Simulation summary

Within r2SCAN+DMFT at 600 K with a fixed double counting, Ti2NiLa4N7 in Immm is found to have a magnetic ions' share of the states at the poorer edge of the gap by DMFT, taken as 0 if there is no gap or a wide band sets it of 0.00 %. Within PBEsol+DMFT at 600 K with a fixed double counting, Ti3Mn in Fm-3m (double counting: fixed, bands: pbesol, kelvin: 600) is found to have a magnetic ions' share of the states at the poorer edge of the gap by DMFT, taken as 0 if there is no gap or a wide band sets it of 0.00 %. Within r2SCAN+DMFT at 600 K, Ni4Ag3LaO12 in Im-3 is found to have a magnetic ions' share of the states at the poorer edge of the gap by DMFT, taken as 0 if there is no gap or a wide band sets it of 0.00 %. Within PBEsol+DMFT at 600 K, Ir2GaO6 in P4_2/mnm (double counting: following, bands: pbesol, kelvin: 600) is found to have a magnetic ions' share of the states at the poorer edge of the gap by DMFT, taken as 0 if there is no gap or a wide band sets it of 0.00 %. Within r2SCAN+DMFT at 600 K with U = 5.7 eV, J = 0.76 eV and a fixed double counting, Mo3Cr in P4/nmm (u: 5.7, j: 0.76, double counting: fixed, bands: r2scan, kelvin: 600) is found to have a magnetic ions' share of the states at the poorer edge of the gap by DMFT, taken as 0 if there is no gap or a wide band sets it of 0.00 %. Fe3VScLu in P6_3mc (double counting: fixed, bands: pbesol, kelvin: 600) was studied in PBEsol+DMFT at 600 K with a fixed double counting, where its magnetic ions' share of the states at the poorer edge of the gap by DMFT, taken as 0 if there is no gap or a wide band sets it equals 0.00 %. HgMn3 in P-4m2 (double counting: fixed, kelvin: 600) was studied in PBEsol+DMFT at 600 K with a fixed double counting, where its magnetic ions' share of the states at the poorer edge of the gap by DMFT, taken as 0 if there is no gap or a wide band sets it equals 0.00 % and its mean lasting moment of the Mn atoms by DMFT equals 3.70 μB. quaternary Heusler RuCoVSi (double counting: fixed, bands: pbesol, kelvin: 600) was studied in PBEsol+DMFT at 600 K with a fixed double counting, where its magnetic ions' share of the states at the poorer edge of the gap by DMFT, taken as 0 if there is no gap or a wide band sets it equals 0.00 %. Within PBEsol+DMFT at 600 K with a fixed double counting, Co2Te3 in C2/m (double counting: fixed, bands: pbesol, kelvin: 600) is found to have a magnetic ions' share of the states at the poorer edge of the gap by DMFT, taken as 0 if there is no gap or a wide band sets it of 0.00 %. Within r2SCAN+DMFT at 600 K with a fixed double counting, CoMn4SiB2 in I4/mcm (double counting: fixed, kelvin: 600) is found to have a magnetic ions' share of the states at the poorer edge of the gap by DMFT, taken as 0 if there is no gap or a wide band sets it of 0.00 %. Within r2SCAN+DMFT at 600 K with a fixed double counting, PdFe3Ba2As4 in P4_2/mcm (double counting: fixed, bands: r2scan, kelvin: 600) is found to have a magnetic ions' share of the states at the poorer edge of the gap by DMFT, taken as 0 if there is no gap or a wide band sets it of 0.00 %. Within PBEsol+DMFT at 600 K with a fixed double counting, IrCr2O6 in P4_2/mnm (double counting: fixed, bands: pbesol, kelvin: 600) is found to have a magnetic ions' share of the states at the poorer edge of the gap by DMFT, taken as 0 if there is no gap or a wide band sets it of 0.00 %. Co4Y3 in Immm (double counting: fixed, kelvin: 600) was studied in r2SCAN+DMFT at 600 K with a fixed double counting, where its magnetic ions' share of the states at the poorer edge of the gap by DMFT, taken as 0 if there is no gap or a wide band sets it equals 0.00 %. Mn7Ca6NaTe14 in P-3 was studied in r2SCAN+DMFT at 600 K with a fixed double counting, where its magnetic ions' share of the states at the poorer edge of the gap by DMFT, taken as 0 if there is no gap or a wide band sets it equals 0.00 % and its mean lasting moment of the Mn atoms by DMFT equals 4.50 μB. Within PBEsol+DMFT at 600 K with a fixed double counting, Al8Fe2Cr2Nd in Fmmm (double counting: fixed, bands: pbesol, kelvin: 600) (remark: 4f levels left out) is found to have a magnetic ions' share of the states at the poorer edge of the gap by DMFT, taken as 0 if there is no gap or a wide band sets it of 0.00 %. Within r2SCAN+DMFT at 600 K with a fixed double counting, MnPd4Ag in P4/mmm (double counting: fixed, bands: r2scan, kelvin: 600) is found to have a magnetic ions' share of the states at the poorer edge of the gap by DMFT, taken as 0 if there is no gap or a wide band sets it of 0.00 % and a mean lasting moment of the Mn atoms by DMFT of 4.10 μB.